Computed values

Crystal & Space group & Functional & Result \\
\hline
LiGaSTe & I2$_{1}$2$_{1}$2$_{1}$, #24 & DFT (PBEsol) & conventional cell volume (Z = 4) 382.2 Å³ \\
Pb$_{3}$ZnSTe$_{2}$Se & Pm, #6 & PET-OMAD-S (machine-learned potential) & conventional cell volume 238.2 Å³; number of formula units Z 1 \\
RhSbSe & P2$_{1}$3, #198 & HSEsol & conventional cell volume (Z = 4) 230.3 Å³ \\
TaCu$_{2}$ & I4/mmm, #139 & SG4 & conventional cell volume (Z = 2) 81.37 Å³; volume per atom 13.56 Å³ \\
Al$_{2}$Te$_{3}$ & Cm, #8 & DFT-LDA & conventional cell volume (Z = 2) 305.5 Å³ \\
Ta$_{4}$Mo$_{3}$ & P6/mmm, #191 & SevenNet-l3i5 (machine-learned potential) & conventional cell volume (Z = 1) 123.6 Å³ \\
RuCo$_{3}$ & R-3m, #166 & DFT (PBEsol) & conventional cell volume (hexagonal axes, Z = 3) 134.8 Å³; volume per atom 11.23 Å³ \\
LiGaSSe & I2$_{1}$2$_{1}$2$_{1}$, #24 & r2SCAN+SOC & conventional cell volume (Z = 4) 345.2 Å³; volume per atom 21.57 Å³ \\
Mo$_{2}$IrAg$_{2}$Pt$_{3}$ & Pmm2, #25 & r2SCAN meta-GGA & conventional cell volume (8 atoms) 123.6 Å³ \\
Tl$_{2}$PbCdTe$_{4}$ & I-42m, #121 & HSEsol & conventional cell volume (16 atoms) 512.3 Å³ \\
Ga$_{4}$BP$_{5}$ & R3m, #160 & DFT (PBEsol) & conventional cell volume (hexagonal axes) 551.0 Å³; number of atoms in the cell 30 \\
HfPd$_{3}$Zn$_{2}$ & P4/mmm, #123 & DFT (PBEsol) & conventional cell volume 91.43 Å³; number of atoms in the cell 6 \\
Al$_{3}$NPAs & Imm2, #44 & r2SCAN meta-GGA & conventional cell volume (12 atoms) 204.8 Å³ \\
zinc-blende InP & F-43m & DFT-LDA & conventional cell volume 197.4 Å³; number of formula units Z 4; volume per atom 24.67 Å³ \\
La$_{2}$MnZnN & P4/mmm, #123 & r2SCAN meta-GGA & conventional cell volume 106.4 Å³; number of formula units Z 1 \\
La$_{2}$Pd$_{3}$GeSi$_{4}$ & P-4m2, #115 & r2SCAN meta-GGA & conventional cell volume 185.5 Å³; number of formula units Z 1 \\
Ni$_{2}$PtGa & P4/mmm, #123 & r2SCAN meta-GGA & conventional cell volume (Z = 1) 49.96 Å³; volume per atom 12.49 Å³ \\
TaRhPt$_{2}$ & P4/mmm, #123 & r2SCAN meta-GGA & conventional cell volume (Z = 1) 61.01 Å³; volume per atom 15.25 Å³ \\
Mn$_{2}$C & Pnnm, #58 & PET-OMat-S (machine-learned potential) & conventional cell volume (6 atoms) 58.15 Å³ \\
TiNiSi-type MnCoSi & - & DFT (PBEsol) & conventional cell volume (Z = 4) 138.1 Å³; volume per atom 11.51 Å³ \\
Si$_{2}$GeO$_{6}$ & C2, #5 & rigid-ion Morse (force field) & conventional cell volume 247.3 Å³; number of formula units Z 2 \\
Sc$_{3}$InN$_{4}$ & P4/mmm, #123 & DFT (PBE) & conventional cell volume 95.17 Å³; number of formula units Z 1; volume per atom 11.90 Å³ \\
Tl$_{4}$BSe$_{3}$Br & R3m, #160 & r2SCAN meta-GGA & conventional cell volume (hexagonal axes, Z = 3) 845.6 Å³ \\
Ti$_{2}$SiO$_{6}$ & P-31m, #162 & revTPSS & conventional cell volume 83.93 Å³; number of atoms in the cell 9 \\
Zr$_{3}$Ti$_{2}$SiAs$_{2}$ & Cmcm, #63 & r2SCAN meta-GGA & conventional cell volume 567.4 Å³; number of formula units Z 4 \\
HfZr$_{3}$N$_{4}$ & C2/m, #12 & r2SCAN meta-GGA & conventional cell volume 190.8 Å³; number of formula units Z 2 \\
Mg$_{4}$NiRhFe$_{2}$Sb$_{4}$ & I222, #23 & PET-OMat-S (machine-learned potential) & conventional cell volume (Z = 2) 454.9 Å³ \\
FeNi$_{2}$ & Cmcm, #63 & DFT (PBE) & conventional cell volume (12 atoms) 134.3 Å³ \\
Ba2Zn2Ga2Cr7Sn2O22 & P-3m1 & r2SCAN+U & conventional cell volume 426.2 Å³; number of atoms in the cell 37; volume per atom 11.52 Å³ \\
Co$_{3}$CuO & Pm-3m, #221 & DFT-LDA & conventional cell volume (Z = 1) 49.19 Å³ \\
CuFe$_{2}$O$_{4}$ & P2$_{1}$/m, #11 & r2SCAN+rVV10 & conventional cell volume 147.4 Å³; number of atoms in the cell 14 \\
TiSiO4 & F-43m & PET-MAD-S 1.6 (machine-learned potential) & conventional cell volume (Z = 4) 489.7 Å³ \\